First-principles data

Crystal & Space group & Method & Result \\
\hline
Mn5Si3 & P63/mcm & DFT-r2SCAN & conventional cell volume (Z = 2) 174.9 Å³; volume per atom 10.93 Å³ \\
Ta8Si3C & P422 & MACE-MPA-0 (machine-learned potential) & volume of the unit cell (Z = 1) 186.5 Å³; volume per atom 15.54 Å³ \\